Simulation summary

Calculations on monoclinic Sc6PN2S3 (C2/m, No. 12) with r2SCAN meta-GGA yield a formation energy of -2.00 eV/atom. Calculations on orthorhombic silicon disulfide with DFT-LDA yield a formation energy of -0.65 eV/atom. Experimentally, SiS2 (Ibam) has a formation enthalpy of -250.6 kJ/mol (298 K). Calculations on orthorhombic CsCuAlF6 (Pnma, No. 62) with r2SCAN meta-GGA yield a formation energy of -3.07 eV/atom. With r2SCAN meta-GGA, we obtain for tetragonal LaIr4Si2 (P42/mnm, No. 136) a formation energy of -0.80 eV/atom. With r2SCAN meta-GGA, we obtain for orthorhombic Cr2Pd6Cu (Fmmm, No. 69) a formation energy of -0.14 eV/atom. Calculations on Ta4Ru5 (I4/mmm) with DFT-LDA (remark: doubtful: it includes the strain energy of another functional's geometry) yield a formation energy of -0.22 eV/atom. Calculations on CrB-type vanadium monoboride (Cmcm, No. 63) with RPA@r²SCAN (remark: doubtful: it includes the strain energy of another functional's geometry) yield a formation energy of -0.83 eV/atom. In experiments on it, the formation enthalpy is -138.49 kJ/mol (298 K). Calculations on monoclinic CaMg9Pd3 (C2/m, No. 12) with r2SCAN meta-GGA yield a formation energy of -0.37 eV/atom.